Calculated properties

## tetragonal Ti₂WFe₅B₂ (P4/mbm, no. 127)
r2SCAN results
average Bader volume of Ti: 9.1 Å3
average Bader volume of W: 14.7 Å3
average Bader volume of Fe: 11.6 Å3
average Bader volume of B: 8.2 Å3

## tetragonal La₂Sc₂Si₂O (I4/mmm, no. 139)
r2SCAN results
d ln μ/d ln V of the magnetic moment μ: 1.04
hydrostatic bulk modulus: 81.0 GPa

## rhombohedral P₂TeSe₆ (R3, no. 146)
r2SCAN with spin–orbit coupling results
SOC-induced valence-band spin splitting: 70 meV
spin splitting ΔCB: 270 meV

## Re(0001) on TiO₂(101) (rutile structure)
r2SCAN+rVV10 results
vertical distance across the interface: 1.35 Å

## orthorhombic CoNiP₂ (Pmc2₁, no. 26)
r2SCAN results
remark: metallic, and in good metals electrons carry most of the heat
ratio of bulk modulus to shear modulus: 2.17
speed of sound (longitudinal): 6.57 km/s
transverse speed of sound: 3.51 km/s
average acoustic velocity: 3.92 km/s
characteristic Debye temperature Θ: 513 K
lower limit of lattice thermal conductivity: 1.5 W m-1 K-1

## MgTi2O5 (C2/c), electrons
r2SCAN with spin–orbit coupling results
absolute Seebeck coefficient S(T = 900 K) at doping level N = 1e+18 cm⁻³: -831 uV/K
absolute Seebeck coefficient S(T = 900 K) at doping level N = 1e+19 cm⁻³: -632 uV/K
absolute Seebeck coefficient S(T = 900 K) at doping level N = 1e+20 cm⁻³: -434 uV/K
absolute Seebeck coefficient S(T = 900 K) at doping level N = 1e+21 cm⁻³: -238 uV/K

## a-HfO₂/crystalline CrIr interface, interfacial oxygen 7 nm⁻²
r2SCAN results
remark: a learned potential made the glass
vacuum work function of the separated metal slab: 6.013 eV
work of separation with slabs frozen at the interface geometry: 2.413 J m⁻²

## Ba2Ni3O8 (C2/m), at 600 K
r2SCAN+U results
50% thermal conductivity accumulation frequency: 67 cm-1
90% thermal conductivity accumulation frequency: 269 cm-1

## HfTi3Pd12 (P4/mmm)
r2SCAN results
unscreened intraband plasma energy: 2.24 eV
smallest principal value of unscreened ħω_p: 1.87 eV
lowest plasmon energy: 9.27 eV
percentage of solar radiation absorbed by an opaque slab: 40 %
T_lum (film thickness 10 nm): 10 %
spectral width of the indefinite-permittivity range: 0.00 eV

## PdInSn (Fmmm)
r2SCAN results
average net Bader charge per Pd atom: -0.69 e
average net Bader charge per In atom: 0.37 e
average net Bader charge per Sn atom: 0.32 e

## monoclinic C₁₀H₄N₂S₂ (P2₁/c, no. 14), +2% biaxial strain in the (010) plane
DD-r2SCANH results
calculated direct gap Eg,dir: 3.835 eV

## orthorhombic SrAg₃Al₂ (Cmcm, no. 63)
r2SCAN results
elastic modulus c11: 88.2 GPa
elastic modulus c12: 44.3 GPa
elastic modulus c13: 33.5 GPa
elastic modulus c22: 111 GPa
elastic modulus c23: 47.3 GPa
elastic modulus c33: 129 GPa

## orthorhombic HfTi₂N (Cmmm, no. 65), Si at the Ti position (Si_Ti), 1 in 18
WC results
remark: doubtful: it includes the strain energy of another functional's geometry
substitutional energy: 1.45 eV

## amorphous Hf2Si2O5N2, F on N's site, mean over sites, Fermi level at the valence band's top, against F2 molecules and N2 molecules
HSE06 results
remark: this method failed its lab check in oxides; a learned potential made the glass
E_f (q = +2): -6.55 eV
E_f (q = +1): -3.55 eV
E_f (q = 0): -1.11 eV

## K2Ca2BiAs (P4mm), +1.5% biaxial strain in the (001) plane, other dimensions held
PBEsol results
lowest zone-center optical phonon frequency (negative if imaginary): 38.76 cm-1

## cubic Sc₂AgGa (Fm-3m, no. 225)
r2SCAN results
ε2 at 3 eV excluding the intraband (Drude) term: 11
ε2 at 5 eV excluding the intraband (Drude) term: 7.4